{"formula": "TaCa4N4", "sg": "P-1, #2", "case": "temperature: 600 K", "xc": "DFT-r2SCAN", "cubic anharmonic force as a percentage of the harmonic force at classical thermal displacements": 22, "four-phonon percentage of the total scattering rate of heat-carrying phonons": 8, "wave-like tunneling share of κL in percent": 19}